{"formula": "SnPbW₂S₈", "sg": "P1, triclinic", "xc": "optB88-vdW", "remark": "doubtful: it includes the strain energy of another functional's geometry", "ΔH_mix relative to SnWS₄ (Cm) and PbWS₄ (Cm) [meV atom⁻¹]": 6.803}